DFT results

CaZnBi2 (I4/mmm) by r²SCAN+rVV10 → cell volume V (Z = 4) 433.6 Å³